Simulation summary

r2SCAN meta-GGA run on BeHf₃ in P6₃/mmc, #194 finished: near-Fermi-level density of states (DOS, window half-width ≈ 0.4 eV) = 0.837 states/eV per atom
DFT (PBEsol) run on Co₄Fe₂MnNi₅ in Pmmm, #47, +3.6% [001] uniaxial strain finished: mean atomic volume = 10.7 Å^3/atom